DFT results

GaFe5 (#164) by AM05 (remark: another spin order may be lower) → magnetic moment 11.52 μB/formula unit
Mg2Si3Te6S2 (#42) by r²SCAN+rVV10 → total magnetic moment 0.00 μB per formula unit
MoY2Te3O12 (#62) by r²SCAN+rVV10 → total magnetization per formula unit 0.00 μ_B
Rb17Na6InAl8F48 (R3m) by r2SCAN → total magnetic moment 0.00 μB per formula unit
Au2CaGe2 (#139) by r2SCAN → magnetic moment per formula unit 0.00 μB
HgInAs2 (I-42d) by PBE → total spin moment 0.00 μB per formula unit
Mn5AsTe8 (#156) by r²SCAN+rVV10 → total spin moment per formula unit 0.00 μB
AgNi2Co2 (#166) by PBE (remark: another spin order may be lower) → net moment per formula unit 4.56 μB